Simulation summary

At the rev-vdW-DF2 level, InC3Te (space group P-6, No. 174) shows a total magnetic moment of 0.00 μB per formula unit.

At the r2SCAN+rVV10 level, Ga2ZnAs2 (space group P3, No. 143) shows a net magnetic moment of 0.00 μB/formula unit.